When BaMn2NdO5 (P4/mmm, no. 123) is calculated with r²SCAN+U, the E_hull is 0.0 meV/atom, the total density of states (TDOS) at EF is 0.08 per eV per atom, the γ_band is 1.80 mJ/(mol K²), the theoretical density is 6.41 g/cm^3 and the M_tot (excl. 4f) is 0.00 μB per formula unit.
We ran r²SCAN+rVV10, harmonic, at constant volume on TaMoTe4 (Pmn21) and found that its harmonic heat capacity CV at 298 K (r2SCAN) is 143.4 J/(mol K).
When GaRh3Zn2 (P4/mmm, no. 123) is calculated with DFT (r2SCAN), the E_hull is 12 meV/atom, the cohesive energy of the solid is 4.28 eV per atom, the total density of states (TDOS) at EF is 0.33 per eV per atom, the γ_band is 4.74 mJ/(mol K²) and the theoretical density is 10.57 g/cm^3.
We ran DFT (r2SCAN) on amorphous Ni83B17 (remark: a learned potential made the glass) and found that its vibrational entropy at 300 K is 3.15 k_B per atom and its E_ZPE is 46.5 meV/atom.